DFT results

Q: What does r2SCAN+U shifted to the HSE06 gap give for MoPbNaF$_{6}$ (space group P$\bar{3}$1c)?
A: The direct optical absorption onset E$_{onset}$ at 1 μm⁻¹ is 4.06 eV, the computed absorption onset relative to the band gap is 0.22 eV, the direct optical absorption onset E$_{onset}$ at 10 μm⁻¹ is 6.08 eV, the direct-transition absorption coefficient α(589 nm) is 0.00 per μm and the theoretical maximum power conversion efficiency of a 0.5 μm thick solar cell from direct absorption is 0.0 %.

Task: estimate the r2SCAN+rVV10 shifted to the HSE06 gap result for BiCsGeCl$_{6}$ (space group P312).
Answer: direct optical absorption onset E$_{onset}$ at 1 μm⁻¹ 4.21 eV, computed absorption onset relative to the band gap 0.19 eV, direct optical absorption onset E$_{onset}$ at 10 μm⁻¹ 4.40 eV, direct-transition absorption coefficient α(589 nm) 0.00 per μm and theoretical maximum power conversion efficiency of a 0.5 μm thick solar cell from direct absorption 0.0 %

Q: What does r2SCAN+rVV10 shifted to the HSE06 gap give for C$_{8}$H$_{6}$Cl$_{2}$CuN$_{2}$ (space group C2/m)?
A: The direct optical absorption onset E$_{onset}$ at 1 μm⁻¹ is 2.89 eV, the computed absorption onset relative to the band gap is 0.10 eV, the direct optical absorption onset E$_{onset}$ at 10 μm⁻¹ is 2.91 eV, the direct-transition absorption coefficient α(589 nm) is 0.00 per μm and the theoretical maximum power conversion efficiency of a 0.5 μm thick solar cell from direct absorption is 3.7 %.

Q: What does r2SCAN shifted to the HSE06 gap give for AlTl$_{2}$CsF$_{6}$ (space group R$\bar{3}$m)?
A: The direct optical absorption onset E$_{onset}$ at 1 μm⁻¹ is 5.75 eV, the computed absorption onset relative to the band gap is 0.00 eV, the direct optical absorption onset E$_{onset}$ at 10 μm⁻¹ is 5.92 eV, the direct-transition absorption coefficient α(589 nm) is 0.00 per μm and the theoretical maximum power conversion efficiency of a 0.5 μm thick solar cell from direct absorption is 0.0 %.

Task: estimate the r2SCAN+rVV10 shifted to the HSE06 gap result for C$_{8}$H$_{14}$N$_{4}$O$_{4}$S$_{2}$Zn (space group C2/c).
Answer: direct optical absorption onset E$_{onset}$ at 1 μm⁻¹ 3.90 eV, computed absorption onset relative to the band gap 0.11 eV, direct optical absorption onset E$_{onset}$ at 10 μm⁻¹ 5.42 eV, direct-transition absorption coefficient α(589 nm) 0.00 per μm and theoretical maximum power conversion efficiency of a 0.5 μm thick solar cell from direct absorption 0.1 %

Q: What does r2SCAN shifted to the HSE06 gap give for BaPtS$_{2}$O$_{8}$ (space group C2/m)?
A: The direct optical absorption onset E$_{onset}$ at 1 μm⁻¹ is 5.87 eV, the computed absorption onset relative to the band gap is 2.06 eV, the direct optical absorption onset E$_{onset}$ at 10 μm⁻¹ is 5.97 eV, the direct-transition absorption coefficient α(589 nm) is 0.00 per μm and the theoretical maximum power conversion efficiency of a 0.5 μm thick solar cell from direct absorption is 0.0 %.

Task: estimate the r2SCAN+rVV10 shifted to the HSE06 gap result for ScYBa$_{2}$S$_{5}$ (space group Cmc2$_{1}$).
Answer: direct optical absorption onset E$_{onset}$ at 1 μm⁻¹ 3.36 eV, computed absorption onset relative to the band gap 0.63 eV, direct optical absorption onset E$_{onset}$ at 10 μm⁻¹ 3.65 eV, direct-transition absorption coefficient α(589 nm) 0.00 per μm and theoretical maximum power conversion efficiency of a 0.5 μm thick solar cell from direct absorption 2.2 %

Q: What does r2SCAN+rVV10 shifted to the HSE06 gap give for SrK$_{3}$Rb$_{3}$I$_{8}$ (space group R$\bar{3}$m)?
A: The direct optical absorption onset E$_{onset}$ at 1 μm⁻¹ is 5.08 eV, the computed absorption onset relative to the band gap is 0.02 eV, the direct optical absorption onset E$_{onset}$ at 10 μm⁻¹ is 5.78 eV, the direct-transition absorption coefficient α(589 nm) is 0.00 per μm and the theoretical maximum power conversion efficiency of a 0.5 μm thick solar cell from direct absorption is 0.0 %.

Task: estimate the r2SCAN+rVV10 shifted to the HSE06 gap result for C$_{7}$H$_{4}$N$_{3}$OTl (space group P$\bar{1}$).
Answer: direct optical absorption onset E$_{onset}$ at 1 μm⁻¹ 3.01 eV, computed absorption onset relative to the band gap 0.11 eV, direct optical absorption onset E$_{onset}$ at 10 μm⁻¹ 3.33 eV, direct-transition absorption coefficient α(589 nm) 0.00 per μm and theoretical maximum power conversion efficiency of a 0.5 μm thick solar cell from direct absorption 4.5 %

Task: estimate the r2SCAN shifted to the HSE06 gap + SOC result for Cs3KI4 (space group Cmmm).
Answer: direct optical absorption onset E$_{onset}$ at 1 μm⁻¹ 4.63 eV, computed absorption onset relative to the band gap 0.04 eV, direct optical absorption onset E$_{onset}$ at 10 μm⁻¹ 5.27 eV, direct-transition absorption coefficient α(589 nm) 0.00 per μm and theoretical maximum power conversion efficiency of a 0.5 μm thick solar cell from direct absorption 0.0 %

Task: estimate the r2SCAN+rVV10 shifted to the HSE06 gap result for C$_{16}$H$_{10}$ (space group P2$_{1}$/c).
Answer: direct optical absorption onset E$_{onset}$ at 1 μm⁻¹ 2.99 eV, computed absorption onset relative to the band gap 0.03 eV, direct optical absorption onset E$_{onset}$ at 10 μm⁻¹ 3.05 eV, direct-transition absorption coefficient α(589 nm) 0.00 per μm and theoretical maximum power conversion efficiency of a 0.5 μm thick solar cell from direct absorption 4.6 %

Task: estimate the r2SCAN shifted to the HSE06 gap result for Al$_{6}$MgO$_{10}$ (space group Cm).
Answer: direct optical absorption onset E$_{onset}$ at 1 μm⁻¹ 6.10 eV, computed absorption onset relative to the band gap 1.40 eV, direct optical absorption onset E$_{onset}$ at 10 μm⁻¹ 7.96 eV, direct-transition absorption coefficient α(589 nm) 0.00 per μm and theoretical maximum power conversion efficiency of a 0.5 μm thick solar cell from direct absorption 0.0 %

Q: What does r2SCAN+rVV10 shifted to the HSE06 gap give for C$_{23}$H$_{16}$S (space group P$\bar{1}$)?
A: The direct optical absorption onset E$_{onset}$ at 1 μm⁻¹ is 3.04 eV, the computed absorption onset relative to the band gap is 0.00 eV, the direct optical absorption onset E$_{onset}$ at 10 μm⁻¹ is 3.17 eV, the direct-transition absorption coefficient α(589 nm) is 0.00 per μm and the theoretical maximum power conversion efficiency of a 0.5 μm thick solar cell from direct absorption is 4.1 %.

Task: estimate the r2SCAN+rVV10 shifted to the HSE06 gap result for CdKICl$_{2}$ (space group Cmcm).
Answer: direct optical absorption onset E$_{onset}$ at 1 μm⁻¹ 3.95 eV, computed absorption onset relative to the band gap 0.30 eV, direct optical absorption onset E$_{onset}$ at 10 μm⁻¹ 4.32 eV, direct-transition absorption coefficient α(589 nm) 0.00 per μm and theoretical maximum power conversion efficiency of a 0.5 μm thick solar cell from direct absorption 0.1 %

Q: What does r2SCAN shifted to the HSE06 gap give for Mg$_{6}$Se$_{5}$S (space group C2/m)?
A: The direct optical absorption onset E$_{onset}$ at 1 μm⁻¹ is 3.78 eV, the computed absorption onset relative to the band gap is 1.00 eV, the direct optical absorption onset E$_{onset}$ at 10 μm⁻¹ is 4.64 eV, the direct-transition absorption coefficient α(589 nm) is 0.00 per μm and the theoretical maximum power conversion efficiency of a 0.5 μm thick solar cell from direct absorption is 0.4 %.

Task: estimate the r2SCAN+rVV10 shifted to the HSE06 gap result for C$_{20}$H$_{20}$Br$_{2}$CuN$_{4}$O$_{4}$ (space group P$\bar{1}$).
Answer: direct optical absorption onset E$_{onset}$ at 1 μm⁻¹ 3.17 eV, computed absorption onset relative to the band gap 0.01 eV, direct optical absorption onset E$_{onset}$ at 10 μm⁻¹ 4.58 eV, direct-transition absorption coefficient α(589 nm) 0.00 per μm and theoretical maximum power conversion efficiency of a 0.5 μm thick solar cell from direct absorption 0.5 %

Task: estimate the r2SCAN shifted to the HSE06 gap result for ZrO2 (space group P42/nmc).
Answer: direct optical absorption onset E$_{onset}$ at 1 μm⁻¹ 5.80 eV, computed absorption onset relative to the band gap 0.09 eV, direct optical absorption onset E$_{onset}$ at 10 μm⁻¹ 6.02 eV, direct-transition absorption coefficient α(589 nm) 0.00 per μm and theoretical maximum power conversion efficiency of a 0.5 μm thick solar cell from direct absorption 0.0 %

Q: What does r2SCAN shifted to the HSE06 gap give for Pb$_{3}$Mg$_{3}$TeO$_{14}$P$_{2}$ (space group P321)?
A: The direct optical absorption onset E$_{onset}$ at 1 μm⁻¹ is 5.29 eV, the computed absorption onset relative to the band gap is 0.53 eV, the direct optical absorption onset E$_{onset}$ at 10 μm⁻¹ is 5.74 eV, the direct-transition absorption coefficient α(589 nm) is 0.00 per μm and the theoretical maximum power conversion efficiency of a 0.5 μm thick solar cell from direct absorption is 0.0 %.

Task: estimate the r2SCAN shifted to the HSE06 gap result for Li2SnN2 (space group P-3m1).
Answer: direct optical absorption onset E$_{onset}$ at 1 μm⁻¹ 3.47 eV, computed absorption onset relative to the band gap 0.29 eV, direct optical absorption onset E$_{onset}$ at 10 μm⁻¹ 4.19 eV, direct-transition absorption coefficient α(589 nm) 0.00 per μm and theoretical maximum power conversion efficiency of a 0.5 μm thick solar cell from direct absorption 1.2 %

Task: estimate the r2SCAN+rVV10 shifted to the HSE06 gap result for Rb4SrCl6 (space group R-3c).
Answer: direct optical absorption onset E$_{onset}$ at 1 μm⁻¹ 6.43 eV, computed absorption onset relative to the band gap 0.03 eV, direct optical absorption onset E$_{onset}$ at 10 μm⁻¹ 7.36 eV, direct-transition absorption coefficient α(589 nm) 0.00 per μm and theoretical maximum power conversion efficiency of a 0.5 μm thick solar cell from direct absorption 0.0 %

Q: What does r2SCAN+rVV10 shifted to the HSE06 gap give for CsKGa2Cl8 (space group R-3)?
A: The direct optical absorption onset E$_{onset}$ at 1 μm⁻¹ is 6.27 eV, the computed absorption onset relative to the band gap is 0.04 eV, the direct optical absorption onset E$_{onset}$ at 10 μm⁻¹ is 6.67 eV, the direct-transition absorption coefficient α(589 nm) is 0.00 per μm and the theoretical maximum power conversion efficiency of a 0.5 μm thick solar cell from direct absorption is 0.0 %.

Task: estimate the r2SCAN shifted to the HSE06 gap result for BaSnO$_{3}$ (barium stannate) (space group P2$_{1}$/c).
Answer: direct optical absorption onset E$_{onset}$ at 1 μm⁻¹ 4.28 eV, computed absorption onset relative to the band gap 0.18 eV, direct optical absorption onset E$_{onset}$ at 10 μm⁻¹ 5.00 eV, direct-transition absorption coefficient α(589 nm) 0.00 per μm and theoretical maximum power conversion efficiency of a 0.5 μm thick solar cell from direct absorption 0.0 %

Q: What does r2SCAN+rVV10 shifted to the HSE06 gap give for C$_{29}$H$_{35}$NO$_{6}$ (space group P1)?
A: The direct optical absorption onset E$_{onset}$ at 1 μm⁻¹ is 4.16 eV, the computed absorption onset relative to the band gap is 0.02 eV, the direct optical absorption onset E$_{onset}$ at 10 μm⁻¹ is 4.16 eV, the direct-transition absorption coefficient α(589 nm) is 0.00 per μm and the theoretical maximum power conversion efficiency of a 0.5 μm thick solar cell from direct absorption is 0.0 %.

Q: What does r2SCAN shifted to the HSE06 gap give for CaTi(PO<sub>4</sub>)<sub>2</sub> (space group C2/m, no. 12)?
A: The direct optical absorption onset E$_{onset}$ at 1 μm⁻¹ is 4.16 eV, the computed absorption onset relative to the band gap is 0.08 eV, the direct optical absorption onset E$_{onset}$ at 10 μm⁻¹ is 4.75 eV, the direct-transition absorption coefficient α(589 nm) is 0.00 per μm and the theoretical maximum power conversion efficiency of a 0.5 μm thick solar cell from direct absorption is 0.0 %.